## hexagonal B₅CMg₃ (P6̄2m)
linear response in r2SCAN results
electron-phonon coupling λ: 0.41